Calculated properties

BeHgMgS3 (Imm2); rSCAN (remark: doubtful: it includes the strain energy of another functional's geometry); enthalpy of formation: -0.95 eV/atom
VWN (P4/nmm); r2SCAN; free-carrier plasma energy without interband screening: 3.53 eV; minimum Drude plasma frequency over polarization directions: 2.39 eV; lowest plasmon frequency: 12.49 eV; total solar absorptance of an opaque surface: 42 %; luminous transmittance of a 10 nm thick film: 17 %; hyperbolic spectral bandwidth Δ(ħω): 0.00 eV
a-O-Zr-Al (18.2 at.% Zr and 18.2 at.% Al, balance O), La atom occupying a Zr site (La_Zr), mean over sites, Fermi level at the valence band's top, against double hcp La and ω-Zr; r2SCAN (remark: the same calculation in HSE06 failed its lab check; a learned potential made the glass); formation energy of the defect with charge 0: 2.71 eV; formation energy of the defect with charge -1: 3.20 eV
Ca6In2NS (Fm-3m); r2SCAN+rVV10; Pugh's ratio B/G: 1.30; longitudinal elastic wave velocity (vl): 5.38 km s⁻¹; sound velocity vT (shear mode): 3.31 km s⁻¹; average acoustic velocity: 3.65 km s⁻¹; θD: 364 K; κ_min: 0.75 W/m-K
SrSF (Cmce); r2SCAN; convex hull distance ΔE_hull: 13 meV atom⁻¹; E_coh: 4.80 eV/atom; ρ_calc: 3.82 g cm⁻³
LaGaOS2 (Pbcm), p-type carriers; HSE06+SOC; max. power factor/τ (T = 300 K): 11 ×10¹⁰ W/(m K² s); max. power factor/τ (T = 600 K): 22 ×10¹⁰ W/(m K² s); max. power factor/τ (T = 900 K): 30 ×10¹⁰ W/(m K² s)
ZrFe4B (P6/mmm); r2SCAN; modulus of elasticity in shear: 87.0 GPa; Young's modulus E: 223 GPa; transverse contraction ratio: 0.28; ρ_calc: 7.33 g cm⁻³; B: 172 GPa; elastic anisotropy index Aᵁ: 0.02
ferroelectric RbH2PO4, at 300 K; r2SCAN; a-axis lattice thermal conductivity of a single 100 nm grain: 1.7 W/m-K; grain-interior phonon thermal conductivity parallel to b at 100 nm grain size: 1.5 W/m-K; c-axis lattice thermal conductivity of a single 100 nm grain: 1.3 W/m-K
CsNa2Gd2(BO3)(PO4)2 (Cmcm); r2SCAN; average Bader charge of Cs: 0.91 e; average Bader charge of Na: 0.90 e; average Bader charge of Gd: 2.24 e; average Bader charge of B: 2.40 e; average Bader charge of P: 3.87 e; average Bader charge of O: -1.57 e
C13H19Cl2NO (P-1); HSE06; calculated smallest direct band-gap energy Eg,dir: 3.94 eV; calculated electronic band gap Eg with SOC included: 3.86 eV
Ca3BiP (Pm-3m); r2SCAN+rVV10; first-neighbor distance r(Ca–P): 2.69 Å; first-neighbor distance r(Ca–Bi): 3.81 Å
BaGa2GeS6 (P1); HSE06; calculated band gap: 3.90 eV; vs measured: BaGa2GeS6 (trigonal, R3): band gap 3.26 eV
Hf2V3Cr (R-3m); r2SCAN; size of the spin moment per hafnium atom with spin-orbit interaction included: 0.14 μ_B; size of the spin moment per vanadium atom with spin-orbit interaction included: 1.01 μ_B; size of the spin moment per chromium atom with spin-orbit interaction included: 2.18 μ_B; spin contribution to the total magnetic moment with SOC: 1.93 μB per formula unit
Nb6WIn (Pm-3); r2SCAN; average Bader charge of Nb: 0.36 e; average Bader charge of W: -1.23 e; average Bader charge of In: -0.92 e
HgGaBr4 (P-1), at 1.5 GPa; rVV10; softest optical mode frequency at q = 0 (negative if unstable): 23.19 cm^-1
C12H8O14Sr2 (P-1); r2SCAN+rVV10; elastic stiffness C45: -9.1 GPa; elastic stiffness C46: 3.1 GPa; elastic stiffness C56: 1.6 GPa
C16H20MnN2O18 (P-1); r2SCAN+U+rVV10 shifted to the HSE06 gap; refractive index at 589 nm for light polarized at 30° to b: 1.59; RI at 589 nm (vibration direction 20° from a): 1.90; n at 589 nm along the indicatrix axis 10° from the crystallographic c axis: 2.11
KAg2AsCl6 (R-3); HSE06; calculated band gap: 4.20 eV
CuSi (Immm); r2SCAN; imaginary part of the interband dielectric function at 0.5 eV: 27; imaginary part of the interband dielectric function at 0.75 eV: 40; imaginary part of the interband dielectric function at 1 eV: 36; imaginary part of the interband dielectric function at 1.25 eV: 26; imaginary part of the interband dielectric function at 1.5 eV: 20; imaginary part of the interband dielectric function at 2 eV: 18
Al3.75Ni0.25C3 (R-3m), statistically disordered mixed crystal; r2SCAN; V/N: 11.4 Å^3/atom
MgHg2Te3 (Cmc21), p-type carriers; r2SCAN+SOC (remark: The undoped crystal's own electrons and holes change the coefficient by 10 μV/K or more up to 10¹⁸ per cm³ at 600 K and up to 10¹⁹ at 900 K, and the second set's often at heavier doping and lower temperature too. Those values, of which some even have their sign reversed, hang on the gap, and on giving electrons and holes the same relaxation time. r2SCAN usually makes a gap too narrow. HSE06 gives these bands a gap of 0.83 eV); Seebeck coefficient at 300 K and a carrier concentration of 1e+18 cm⁻³: 441 uV/K; Seebeck coefficient at 300 K and a carrier concentration of 1e+19 cm⁻³: 258 uV/K; Seebeck coefficient at 300 K and a carrier concentration of 1e+20 cm⁻³: 116 uV/K; Seebeck coefficient at 300 K and a carrier concentration of 1e+21 cm⁻³: 30 uV/K
Rb2Pu2HfS6 (C2/m); r2SCAN+rVV10 shifted to the HSE06 gap; n∞: 2.20; ε∞: 4.86; n(589 nm): 2.34; long-wavelength Δn: 0.278; double refraction for 589 nm light: 0.405; direct optical absorption onset E_onset at 1 μm⁻¹: 2.56 eV
PdPt2Se4 (Fd-3m); HSE06; calculated electronic band gap Eg with SOC included: 0.00 eV
ScRhPt2 (P4/mmm); MS-B86bl; density of electronic states g(E) within roughly 0.2 eV on either side of the Fermi level: 0.714 states/eV per atom; average electron speed at the Fermi level: 4.735 10⁵ m/s
BaCaCoN2 (C2/m); r2SCAN; net magnetic moment μ: 0.00 μB/atom
WV4C5 (P-6m2); HSE06 (remark: doubtful: it includes the strain energy of another functional's geometry); enthalpy of formation: -0.16 eV/atom
C20H24CdCl2N8 (P-1); r2SCAN+SOC; Eg (r2SCAN+SOC): 2.97 eV
Mg2Ni2Al3 (C2/m); r2SCAN; electron occupation of the 3d subshell per nickel atom: 9.0; occupied Ni 3d band centre relative to EF: -2.19 eV; electron occupation of the 3p subshell per aluminum atom: 2.7; occupied Al 3p band centre relative to EF: -3.50 eV
Cd4ZnSTe4 (R3m), -1% biaxial strain in the (11-20) plane; HSE06; a: 4.459 Å; cell parameter along the c axis: 54.57 Å; ρ_calc: 5.554 g cm⁻³; mean nearest-neighbour (NN) spacing: 2.685 Å; distance from zinc to the closest atom in its first coordination shell: 2.647 Å; maximum distance from Zn to its first-shell neighbors: 2.710 Å
Cs3Ta(O2)4 (I-42m), conduction-band electrons; r2SCAN+SOC; Seebeck coefficient at 600 K and a carrier concentration of 1e+18 cm⁻³: -688 uV/K; Seebeck coefficient at 600 K and a carrier concentration of 1e+19 cm⁻³: -490 uV/K; Seebeck coefficient at 600 K and a carrier concentration of 1e+20 cm⁻³: -294 uV/K; Seebeck coefficient at 600 K and a carrier concentration of 1e+21 cm⁻³: -120 uV/K
4H-Ge, at 600 K; r2SCAN; frequency at 50% cumulative lattice thermal conductivity: 60 cm^-1; frequency at 90% cumulative lattice thermal conductivity: 146 cm^-1
LaPd4Te2 (P42/mnm); r2SCAN; ρ_calc: 9.59 g cm⁻³; energy relative to the most stable decomposition products: -22 meV atom⁻¹; E_coh: 4.36 eV/atom; total density of states (TDOS) at EF: 0.55 per eV per atom